{"compound": "MnPd₅", "space_group": "P6̄2m, hexagonal", "method": "DFT-r2SCAN", "remark": "metallic, and in good metals electrons carry most of the heat", "bulk over shear modulus": 3.27, "longitudinal sound speed [km/s]": 4.67, "transverse sound speed [km/s]": 2.18, "mean sound speed [km/s]": 2.45, "Debye temperature [K]": 296, "minimum lattice thermal conductivity [W/(m K)]": 0.83}
{"compound": "RbGe3P3", "space_group": "Pmc21", "method": "DFT-HSE06", "computed band gap [eV]": 1.8}
{"compound": "Cu₂InGaO₄", "space_group": "C2/m, monoclinic", "method": "DFT-r2SCAN", "bulk modulus [GPa]": 154}
{"compound": "Cs₂YbIBrCl₂", "space_group": "I4mm, tetragonal", "method": "DFT-HSE06", "computed least direct gap [eV]": 3.15, "computed band gap with spin-orbit coupling [eV]": 2.52, "computed least direct gap with spin-orbit coupling [eV]": 2.52}
{"compound": "HfP₂S₆", "space_group": "R3, rhombohedral", "method": "r2SCAN+rVV10", "vibrational free energy (50 K) [meV/atom]": 50, "vibrational free energy (100 K) [meV/atom]": 47, "vibrational free energy (200 K) [meV/atom]": 33, "vibrational free energy (298 K) [meV/atom]": 10, "vibrational free energy (600 K) [meV/atom]": -99, "vibrational free energy (1000 K) [meV/atom]": -301}
{"compound": "Mg₂CrWO₆", "space_group": "P2₁/c, monoclinic", "method": "r2SCAN+U shifted to the HSE06 gap", "computed onset above band gap [eV]": 0.45, "onset of direct absorption at 10 per μm [eV]": 2.67, "direct absorption at 589 nm [per μm]": 3.5, "efficiency of an ideal solar cell 0.5 μm thick by direct absorption [%]": 18.6}
{"compound": "Cs₂NaPt₃IrTe₆(0001) slab", "space_group": "R3̄m, rhombohedral", "method": "r2SCAN+rVV10", "surface energy [J/m²]": 0.3}
{"compound": "Sc₂Se₂Te", "space_group": "R3m, rhombohedral", "method": "DFT-HSE06", "computed smallest direct gap [eV]": 1.927}